Computed values

| compound | space group | system | method | remark | result |
|---|---|---|---|---|---|
| CaF6NaY | P3 | - | HSE | doubtful | hole mass (harmonic mean over directions) 4.272 m_e |
| Sr7In3O2 | Cmmm | (110) surface, ending in half a plane of Sr over SrO, Sr and In | r²SCAN | - | surface energy 0.7 J/m² |
| BS3Tb | Pna21 | - | r2SCAN shifted to the HSE06 gap | 4f levels left out | onset of direct absorption at 1 per μm 3.37 eV; calculated onset above band gap 0.06 eV; onset of direct absorption at 10 per μm 3.42 eV; direct absorption at 589 nm 0.00 per μm; efficiency of an ideal solar cell 0.5 μm thick by direct absorption 1.9 % |
| AlBi2Ga3P2 | P3m1 | - | r²SCAN | - | calculated band gap 0.0 eV |